Computed values

Calculations on RuO(SO4) (space group C2/c) with r2SCAN and HSE06 yield a static k value of 22.1.

With r2SCAN and r2SCAN+rVV10, we obtain for strontium indium sulfide (SrIn<sub>2</sub>S<sub>4</sub>) (space group Fddd) a static k value of 9.7.

Calculations on Ca<sub>2</sub>Bi<sub>2</sub>O<sub>2</sub>Se<sub>3</sub> (space group C2/m) with r2SCAN meta-GGA yield a static k value of 45.9.

Calculations on CsBrF (space group I4/mmm) with r2SCAN and r2SCAN+rVV10 yield a static k value of 8.8.

With r2SCAN meta-GGA, we obtain for BaB4S7 (space group Pmn21) a static k value of 9.6.

With r2SCAN meta-GGA, we obtain for SnSi<sub>2</sub>Ge<sub>2</sub>O<sub>9</sub> (space group C2) a static k value of 18.0.

With DFT (PBEsol), we obtain for Si<sub>2</sub>CO<sub>6</sub> (space group C2) a static k value of 5.6.

Calculations on Sn<sub>2</sub>HfO<sub>4</sub> (space group P4<sub>2</sub>/mbc) with r2SCAN+D3(BJ)-ATM yield a static k value of 15.7.